Calculated properties

According to r2SCAN with HSE06 band edges, a Mg_{Ga} center in hexagonal Ca6GaN5 (space group P6_3/mcm, #193) (remark: further charges may be stable) has an unpaired electron number in the q = 0 state of 1 and an unpaired electron number in the q = -1 state of 0.00.

At the r2SCAN with HSE06 band edges level, Co on Cu's site in CaCu2S2 (space group P-3m1) (remark: further charges may be stable) shows an unpaired electron number in the q = +1 state of 3 and an unpaired electron number in the q = 0 state of 2.

According to r2SCAN with HSE06 band edges, a Vac_{O} center in zircon-type lutetium orthovanadate (remark: further charges may be stable) has an unpaired electron number in the q = +2 state of 0.00, an unpaired electron number in the q = +1 state of 1 and an unpaired electron number in the q = 0 state of 0.00.

At the r2SCAN with HSE06 band edges level, a H_{i} center in rhombohedral K2LiAlH6 (space group R-3m, #166) shows an unpaired electron number in the q = +1 state of 0.00, an unpaired electron number in the q = 0 state of 1 and an unpaired electron number in the q = -1 state of 0.00.

According to r2SCAN+rVV10 with HSE06 band edges, an Al_{Si} center in monoclinic BaGeSiS4 (space group P2_1/m, #11) has an unpaired electron number in the q = +1 state of 0.00, an unpaired electron number in the q = 0 state of 1 and an unpaired electron number in the q = -1 state of 0.00.

At the r2SCAN+rVV10 with HSE06 band edges level, a V_{S} center in orthorhombic BaTeS3 (space group Pnma, #62) (site 8d at 0.12 0.51 0.84) (remark: further charges may be stable) shows an unpaired electron number in the q = +2 state of 0.00, an unpaired electron number in the q = +1 state of 1 and an unpaired electron number in the q = 0 state of 0.00.

At the r2SCAN with HSE06 band edges level, a Ce_{U} center in ReO3-type uranium trioxide (remark: The perfect crystal gains by a distortion that a defect or a carrier set off in another calculation, so it is probably unstable at 0 K, and these numbers are for the undistorted form) shows an unpaired electron number in the q = +1 state of 1, an unpaired electron number in the q = 0 state of 0.00 and an unpaired electron number in the q = -2 state of 0.00.

According to r2SCAN+rVV10 with HSE06 band edges, a Pb_{Tl} center in rhombohedral TlNdS2 (space group R-3m, #166) has an unpaired electron number in the q = +1 state of 0.00, an unpaired electron number in the q = 0 state of 1 and an unpaired electron number in the q = -1 state of 0.00.

At the r2SCAN with HSE06 band edges level, a F_{Se} center in tetragonal zinc gallium selenide (ZnGa2Se4) (space group P-42m, #111) shows an unpaired electron number in the q = +1 state of 0.00, an unpaired electron number in the q = 0 state of 1 and an unpaired electron number in the q = -1 state of 0.00.

According to r2SCAN+rVV10 with HSE06 band edges, a vanadium-on-Mg substitution in trigonal Mg2In2Se5 (space group P-3m1, #164) has an unpaired electron number in the q = +2 state of 1, an unpaired electron number in the q = +1 state of 2 and an unpaired electron number in the q = 0 state of 3.

According to r2SCAN+rVV10 with HSE06 band edges, a V_{As} center in orthorhombic MgSnAsP (space group I2_12_12_1, #24) has an unpaired electron number in the q = +1 state of 0.00, an unpaired electron number in the q = 0 state of 1 and an unpaired electron number in the q = -1 state of 0.00.

At the r2SCAN with HSE06 band edges level, Mg on In's site in InGaO3 (space group R-3) shows an unpaired electron number in the q = +1 state of 0.00, an unpaired electron number in the q = 0 state of 1 and an unpaired electron number in the q = -1 state of 0.00.

According to r2SCAN with HSE06 band edges, N on Zn's site in Zn2TaN3 (space group Cmc21) has an unpaired electron number in the q = +3 state of 0.00, an unpaired electron number in the q = +1 state of 0.00, an unpaired electron number in the q = -1 state of 0.00, an unpaired electron number in the q = -2 state of 1 and an unpaired electron number in the q = -3 state of 0.00.

According to r2SCAN with HSE06 band edges, Cl on O's site in ZnWO3F2 (space group Cmcm) (site 8f at 0 0.16 0.11) has an unpaired electron number in the q = +1 state of 0.00 and an unpaired electron number in the q = 0 state of 1.

According to r2SCAN with HSE06 band edges, N on O's site in tetragonal YOF (space group P4/nmm) has an unpaired electron number in the q = +3 state of 2, an unpaired electron number in the q = +2 state of 1, an unpaired electron number in the q = +1 state of 0.00, an unpaired electron number in the q = 0 state of 1 and an unpaired electron number in the q = -1 state of 0.00.

At the r2SCAN with HSE06 band edges level, an Al_{Sn} center in trigonal BiSnSbO6 (space group P312, #149) (remark: further charges may be stable) shows an unpaired electron number in the q = 0 state of 1 and an unpaired electron number in the q = -1 state of 0.00.

According to r2SCAN with HSE06 band edges, a Mg_{Sn} center in stannite copper magnesium tin sulfide (remark: further charges may be stable) has an unpaired electron number in the q = -1 state of 1 and an unpaired electron number in the q = -2 state of 0.00.

According to r2SCAN with HSE06 band edges, a V_{Sc} center in thortveitite (scandium disilicate) has an unpaired electron number in the q = -2 state of 1 and an unpaired electron number in the q = -3 state of 0.00.

According to r2SCAN with HSE06 band edges, Ge on Li's site in Li4GeO4 (space group Cmcm) (site 8e at 0.16 0 0) (remark: further charges may be stable) has an unpaired electron number in the q = +3 state of 0.00, an unpaired electron number in the q = +1 state of 0.00, an unpaired electron number in the q = 0 state of 1 and an unpaired electron number in the q = -1 state of 0.00.

At the r2SCAN with HSE06 band edges level, Ni on Li's site in K2LiGaF6 (space group Fm-3m) (remark: further charges may be stable) shows an unpaired electron number in the q = +3 state of 0.00, an unpaired electron number in the q = +2 state of 1, an unpaired electron number in the q = +1 state of 2, an unpaired electron number in the q = 0 state of 1 and an unpaired electron number in the q = -1 state of 0.00.

According to r2SCAN+rVV10 with HSE06 band edges, a V_{Ba} center in tetragonal Ba3InSe4Br (space group I4/mcm, #140) (site 8h at 0.15 0.65 0) (remark: further charges may be stable) has an unpaired electron number in the q = +2 state of 0.00, an unpaired electron number in the q = 0 state of 0.00, an unpaired electron number in the q = -1 state of 1 and an unpaired electron number in the q = -2 state of 0.00.

According to r2SCAN with HSE06 band edges, a La_{Ca} center in monoclinic Ca3Ga2N4 (space group C2/c, #15) (site 8f at 0.12 0.36 0.54) (remark: further charges may be stable) has an unpaired electron number in the q = +1 state of 0.00 and an unpaired electron number in the q = 0 state of 1.

At the r2SCAN with HSE06 band edges level, Ti on Sn's site in rutile SnO2 (space group P42/mnm) shows an unpaired electron number in the q = +1 state of 1 and an unpaired electron number in the q = 0 state of 0.00.

According to r2SCAN with HSE06 band edges, a Cl_{O} center in rhombohedral magnesium orthotellurate (Mg3TeO6) (space group R-3, #148) (site 18f at 0.03 0.2 0.4) has an unpaired electron number in the q = +1 state of 0.00, an unpaired electron number in the q = 0 state of 1 and an unpaired electron number in the q = -1 state of 0.00.

According to r2SCAN with HSE06 band edges, a V_{Mo} center in orthorhombic WMoO6 (space group Amm2, #38) (remark: From another starting structure this defect rearranged the whole cell, so a lower form exists, its energies are upper limits, and its levels may be wrong) has an unpaired electron number in the q = +1 state of 1, an unpaired electron number in the q = 0 state of 0.00, an unpaired electron number in the q = -1 state of 1, an unpaired electron number in the q = -2 state of 2 and an unpaired electron number in the q = -6 state of 0.00.

According to r2SCAN with HSE06 band edges, a Nb_{W} center in rhombohedral Mg3WO6 (space group R-3, #148) (site 3a at 0 0 0) has an unpaired electron number in the q = +1 state of 0.00, an unpaired electron number in the q = 0 state of 1 and an unpaired electron number in the q = -1 state of 0.00.

At the r2SCAN with HSE06 band edges level, interstitial H in LiCuO (space group I4/mmm) shows an unpaired electron number in the q = +1 state of 0.00, an unpaired electron number in the q = 0 state of 1 and an unpaired electron number in the q = -1 state of 0.00.

At the r2SCAN with HSE06 band edges level, As on Se's site in β-Ga2Se3 (space group Cc) (site 4a at 0.16 0.08 0.38) (remark: further charges may be stable) shows an unpaired electron number in the q = 0 state of 1 and an unpaired electron number in the q = -1 state of 0.00.

According to r2SCAN with HSE06 band edges, a K_{Ba} center in triclinic BaY2Si2O7F2 (space group P-1, #2) (remark: further charges may be stable) has an unpaired electron number in the q = 0 state of 1 and an unpaired electron number in the q = -1 state of 0.00.

At the r2SCAN with HSE06 band edges level, a Ti_{Pb} center in macedonite (lead titanate) (remark: further charges may be stable) shows an unpaired electron number in the q = +2 state of 0.00 and an unpaired electron number in the q = +1 state of 1.

At the r2SCAN with HSE06 band edges level, N on O's site in Li5TaO5 (space group C2/m) (site 2d at 0 0.5 0.5) shows an unpaired electron number in the q = +1 state of 2, an unpaired electron number in the q = 0 state of 1 and an unpaired electron number in the q = -1 state of 0.00.

At the r2SCAN with HSE06 band edges level, a Ni_{Cu} center in orthorhombic ErCuS2 (space group Pnma, #62) shows an unpaired electron number in the q = +1 state of 2, an unpaired electron number in the q = 0 state of 1 and an unpaired electron number in the q = -1 state of 0.00.